Crystal, Symmetry, Method, ΔEf [eV/atom]
VCrCoSi, F-43m, r²SCAN, -0.32
Na2MgGeO4, Pc, r²SCAN, -2.21
chalcopyrite InLiSe2, #122, HSE, -1.01
rhombohedral Ag3Se8SnY3, #166, r2SCAN+rVV10, -1.18